Simulation summary

formula  symmetry  functional  states at the Fermi level [per eV per atom]
NiPt3  Cmmm  r2SCAN  0.88
Ta2RuPd6  C2/m  r2SCAN  0.71
Y6NiIn2  P-62m  r2SCAN  0.72
La2ZnIn3  Pmm2  r2SCAN  0.59
NaTlMn2I8  P-3  r2SCAN+U+rVV10  0.44
CuAg2Zn5  I4/mmm  r2SCAN  0.21
Mg2Co5InB2  P4/mbm  r2SCAN  0.46
Y2ScZrN4  P2/m  r2SCAN  0.15
Sr3Pd7Si2  R-3m  r2SCAN  0.39
CoRhPt  I4mm  r2SCAN  0.64
BaSn2  P-3m1  r2SCAN  0.035
Y2Co4InGe3  P-4m2  r2SCAN  0.55
SrCuAu4Zn2  R-3m  r2SCAN  0.32
CaNi4Zn  P-6m2  r2SCAN  0.96
HfPd2Pt  I4/mmm  r2SCAN  0.33
Zr2RhGa2  C2/m  r2SCAN  0.56
SrCdGe  Pnma  r2SCAN  0.091
Hf8Si  I4/mmm  r2SCAN  0.92
Y3Co2Pt  P4/mmm  r2SCAN  0.39
TiCuB  Cmcm  r2SCAN  0.33
ScZr2In3  Cmmm  r2SCAN  0.52
parkerite-type Pd3Bi2Se2  -  r2SCAN  0.28
CeNiGa2  Cmmm  r2SCAN  0.79
La6CoRh  R-3  r2SCAN  0.93
Y2In3PaTe6  C2/m  r2SCAN+rVV10  0.26
MgCo4Ge6  I-42m  r2SCAN  0.26
TaFe4Ru  F-43m  r2SCAN  0.77
Ca5Pd2Sb  I4/mcm  r2SCAN  0.46
Ca2MgZn4In3  P-4m2  r2SCAN  0.40
LaAgInGa2  I-4m2  r2SCAN  0.25
Nb5V2Mo4  C2/m  r2SCAN  0.85
Sc4ZrNi  P4/mmm  r2SCAN  1.15